DFT results

compound	space group	method	result
SrBaSi₂	No. 38	r2SCAN	main component Vzz of the EFG tensor at Ba -1.84 ×10²¹ V/m²; (Vxx − Vyy)/Vzz at the Ba site 0.96; magnitude of CQ(Ba) 10.5 MHz; highest Ba NQR frequency 5.99 MHz; main component Vzz of the EFG tensor at Sr 2.78 ×10²¹ V/m²; (Vxx − Vyy)/Vzz at the Sr site 0.62
Fe₅VSc₂B₂	No. 127	r2SCAN	main component Vzz of the EFG tensor at Sc -2.08 ×10²¹ V/m²; (Vxx − Vyy)/Vzz at the Sc site 0.80; magnitude of CQ(Sc) 11.0 MHz; highest Sc NQR frequency 2.20 MHz; main component Vzz of the EFG tensor at V -2.36 ×10²¹ V/m²; (Vxx − Vyy)/Vzz at the V site 0.12
AlMg₂Sc₃	No. 164	r2SCAN	main component Vzz of the EFG tensor at Mg -0.02 ×10²¹ V/m²; main component Vzz of the EFG tensor at Al 0.19 ×10²¹ V/m²; (Vxx − Vyy)/Vzz at the Al site 0.00; magnitude of CQ(Al) 0.674 MHz; highest Al NQR frequency 0.202 MHz
ZnIrTaO6	P42nm	r2SCAN	main component Vzz of the EFG tensor at Zn -3.65 ×10²¹ V/m²; (Vxx − Vyy)/Vzz at the Zn site 0.72; magnitude of CQ(Zn) 10.8 MHz; highest Zn NQR frequency 2.98 MHz; main component Vzz of the EFG tensor at Ta 14.7 ×10²¹ V/m²
RuRhPt	Imm2	r2SCAN	main component Vzz of the EFG tensor at Ru -1.11 ×10²¹ V/m²; magnitude of CQ(Ru) 12.4 MHz; highest Ru NQR frequency 3.58 MHz; main component Vzz of the EFG tensor at Rh -0.55 ×10²¹ V/m²
ThCe₂Ca₃As₆	No. 12	r2SCAN+rVV10	main component Vzz of the EFG tensor at Th 8.86 ×10²¹ V/m²; (Vxx − Vyy)/Vzz at the Th site 0.03; magnitude of CQ(Th) 666 MHz; highest Th NQR frequency 200 MHz
C₂H₁₁N₂O₄P	No. 14	r2SCAN+rVV10	main component Vzz of the EFG tensor at P 3.32 ×10²¹ V/m²; (Vxx − Vyy)/Vzz at the P site 0.25
Sr3HfGe2O9	P-3m1	r2SCAN	main component Vzz of the EFG tensor at Hf -3.73 ×10²¹ V/m²; (Vxx − Vyy)/Vzz at the Hf site 0.00; magnitude of CQ(Hf) 304 MHz; highest Hf NQR frequency 65.1 MHz; main component Vzz of the EFG tensor at Ge 0.51 ×10²¹ V/m²; (Vxx − Vyy)/Vzz at the Ge site 0.00
Mg₂NaK₃Cl₈	No. 164	r2SCAN+rVV10	main component Vzz of the EFG tensor at Na -0.34 ×10²¹ V/m²; (Vxx − Vyy)/Vzz at the Na site 0.00; magnitude of CQ(Na) 0.846 MHz; highest Na NQR frequency 0.423 MHz; main component Vzz of the EFG tensor at Mg -1.27 ×10²¹ V/m²; (Vxx − Vyy)/Vzz at the Mg site 0.00
PdCu4Zn4	I4/mmm	r2SCAN	main component Vzz of the EFG tensor at Pd 3.62 ×10²¹ V/m²; (Vxx − Vyy)/Vzz at the Pd site 0.00; magnitude of CQ(Pd) 57.8 MHz; highest Pd NQR frequency 17.3 MHz; main component Vzz of the EFG tensor at Cu -1.94 ×10²¹ V/m²; (Vxx − Vyy)/Vzz at the Cu site 0.55
CrCuRbF₆	No. 5	r2SCAN+U	main component Vzz of the EFG tensor at Cu 28.2 ×10²¹ V/m²; (Vxx − Vyy)/Vzz at the Cu site 0.19; magnitude of CQ(Cu) 150 MHz; highest Cu NQR frequency 75.5 MHz; main component Vzz of the EFG tensor at Cr 3.40 ×10²¹ V/m²; (Vxx − Vyy)/Vzz at the Cr site 0.26
AlCuAgF₆	No. 15	r2SCAN+U	main component Vzz of the EFG tensor at Ag 3.41 ×10²¹ V/m²; (Vxx − Vyy)/Vzz at the Ag site 0.80; main component Vzz of the EFG tensor at Cu 29.5 ×10²¹ V/m²; (Vxx − Vyy)/Vzz at the Cu site 0.05; magnitude of CQ(Cu) 157 MHz; highest Cu NQR frequency 78.4 MHz